cubic InNbCo2 [Fm-3m, no. 225]
functional: DFT (r2SCAN)
calculated Eg: 0.00 eV

DyFe2B2 [I4/mmm]
functional: DFT (r2SCAN)
formation energy: -0.36 eV/atom

monoclinic PbGe5P6 [Cm, no. 8]
functional: r2SCAN+D3(BJ)
formation energy: 0.08 eV/atom

tetragonal Cu3PdPt2 [P4/mmm, no. 123]
functional: EAM (force field)
remark: doubtful: it relaxed to a cell whose proportions differ from the given one's by over 8%
bulk modulus B0: 172 GPa

Ca2Zn2SeS3 [C2]
functional: hybrid DFT (HSE06)
CBM effective mass: 0.25 m0

tetragonal AlZnPdNi [P4mm, no. 99]
functional: DFT (r2SCAN)
R at λ = 450 nm: 39 %
R at λ = 550 nm: 48 %
R at λ = 633 nm: 57 %
R at λ = 650 nm: 59 %

cubic IrOsMoLi [F-43m, no. 216]
functional: r2SCAN+rVV10
ρ_calc: 14.81 g cm⁻³
ΔE vs. competing phases: 114 meV atom⁻¹
cohesion energy: 6.03 eV/atom
Fermi-level density of states: 0.154 per eV per atom

orthorhombic Pt2Mg4YSr [Amm2, no. 38], under uniaxial strain of +2% in the [100] direction
functional: BEEF-vdW
N(E) within ~0.2 eV of EF: 0.572 states/eV per atom

monoclinic Au3YSi2 [C2/m, no. 12]
functional: DFT (r2SCAN)
remark: elastically unstable
second-order elastic constant C11: 146 GPa
second-order elastic constant C12: 52.3 GPa
second-order elastic constant C13: 80.7 GPa
second-order elastic constant C22: 134 GPa
second-order elastic constant C23: 62.4 GPa
second-order elastic constant C33: 117 GPa

trigonal Al2SrSi2 [P-3m1, no. 164]
functional: r2SCAN with spin–orbit coupling
remark: The undoped crystal's own electrons and holes change the coefficient by 10 μV/K or more up to 10²⁰ per cm³ at 300 K, up to 10²⁰ at 600 K and up to 10²¹ at 900 K, and the second set's often at heavier doping and lower temperature too. Those values, of which some even have their sign reversed, hang on the overlap, and on giving electrons and holes the same relaxation time. r2SCAN can close a real gap. HSE06 gives these bands no gap
intrinsic Seebeck coefficient at 300 K with DOS scattering: -26 uV/K
intrinsic Seebeck coefficient at 600 K with DOS scattering: -44 uV/K
intrinsic Seebeck coefficient at 900 K with DOS scattering: -57 uV/K

monoclinic AlK6Sb3 [P21/m, no. 11]
functional: r2SCAN+rVV10
energy above hull (E_hull): 0.0 meV atom⁻¹
cohesion energy: 2.35 eV/atom
ρ_calc: 2.89 g cm⁻³
formation energy per atom including spin-orbit coupling: -0.579 eV/atom

orthorhombic ZnPd8Sb2 [Immm, no. 71]
functional: DFT (r2SCAN)
remark: metallic, and in good metals electrons carry most of the heat
Pugh's ratio B/G: 3.34
P-wave velocity VP: 4.44 km/s
transverse acoustic velocity: 2.05 km/s
Debye velocity: 2.31 km/s
Debye temperature: 272 K
minimum lattice thermal conductivity κ_min: 0.74 W/(m·K)

trigonal SnGa8In3 [P3m1, no. 156]
functional: DFT (r2SCAN)
average net Bader charge per In atom: 0.21 e
average net Bader charge per Ga atom: -0.09 e
average net Bader charge per Sn atom: 0.10 e

tetragonal Sr2Pt4Ge3Bi [P-4m2, no. 115]
functional: DFT (r2SCAN)
imaginary dielectric function ε2 (interband only) at 3 eV: 6.6
imaginary dielectric function ε2 (interband only) at 5 eV: 7.6

Ti2NiZn3 [P6/mmm]
functional: DFT (r2SCAN)
paramagnetic Curie–Weiss temperature: 122 K

tetragonal PaLaN2Te [I4mm, no. 107]
functional: DFT (r2SCAN)
number of 5p electrons per tellurium atom in filled states: 4.5
barycentre of the filled part of the Te 5p band referenced to the valence band edge Ev: -1.77 eV